Calculated properties

Within GGA-PBE, ZnSiN2 (R-3m) is found to have a unit cell volume (hexagonal axes, Z = 3) of 105.7 Å³.

MgYAlGe2 (P3m1) was studied in r2SCAN+SOC, where its unit cell volume equals 108.8 Å³, its number of atoms in the cell equals 5 and its volume per atom equals 21.76 Å³.

Within GGA-PBE, PdPbO2 (Imma) is found to have a unit cell volume of 252.2 Å³ and a number of atoms in the cell of 16.

ThSiS4 (I41/amd) was studied in r²SCAN, where its unit cell volume equals 596.9 Å³, its number of atoms in the cell equals 24 and its volume per atom equals 24.87 Å³.